Computed values

We ran r2SCAN on TiVSn (Pnma) and found that its ρ is 6.86 g/cm^3, its energy of cohesion is 4.39 eV per atom and its Fermi-level density of states is 0.729 per eV per atom.
We ran r2SCAN+rVV10 on Rb2O2H(OH)·H2O (Pm, monoclinic) and found that its ρ is 2.96 g/cm^3, its energy above the convex hull of competing phases is 141 meV atom⁻¹ and its energy of cohesion is 3.36 eV per atom.
When BaMnSb2 (barium manganese antimonide) (Imm2, orthorhombic) is calculated with r2SCAN+rVV10, the ρ is 5.92 g/cm^3, the energy above the convex hull of competing phases is -22 meV atom⁻¹ and the energy of cohesion is 3.64 eV per atom.
We ran r2SCAN+U on Rb2KMnO4 (rubidium potassium manganese oxide) (Imm2, orthorhombic) and found that its ρ is 3.38 g/cm^3.
When CeNb2O6 (Pnma) is calculated with r2SCAN+U, the ρ is 5.98 g/cm^3, the energy above the convex hull of competing phases is 24 meV atom⁻¹ and the Fermi-level density of states is 0.25 per eV per atom.
We ran PBEsol on Th4Si3Te2 (P-3m1, trigonal) and found that its ρ is 8.89 g/cm^3 and its Fermi-level density of states is 0.52 per eV per atom.
We ran r2SCAN+rVV10 on Li2SiN2 (P42/nmc) and found that its ρ is 2.79 g/cm^3 and its energy of cohesion is 4.47 eV per atom.
When LaCoH3 (lanthanum cobalt hydride) (Cmcm, orthorhombic) is calculated with PBEsol, the ρ is 6.31 g/cm^3 and the Fermi-level density of states is 0.04 per eV per atom.
When PdBrF (Pmmn, orthorhombic) is calculated with r2SCAN+rVV10, the ρ is 5.57 g/cm^3, the energy above the convex hull of competing phases is 149 meV atom⁻¹ and the energy of cohesion is 3.04 eV per atom.
We ran r2SCAN on intermetallic Tb5Ni2In (I4/mcm, tetragonal) and found that its ρ is 8.64 g/cm^3, its energy above the convex hull of competing phases is 30 meV atom⁻¹ and its Fermi-level density of states is 0.93 per eV per atom.
We ran PBE on CsCl-type PdLu (Pm-3m, cubic) and found that its ρ is 11.42 g/cm^3, its energy above the convex hull of competing phases is 8 meV atom⁻¹, its energy of cohesion is 4.85 eV per atom and its Fermi-level density of states is 0.56 per eV per atom.
When Ba2FeRuO6 (R3m) is calculated with r2SCAN, the ρ is 6.58 g/cm^3, the energy above the convex hull of competing phases is 16 meV atom⁻¹, the energy of cohesion is 5.38 eV per atom and the Fermi-level density of states is 0.11 per eV per atom.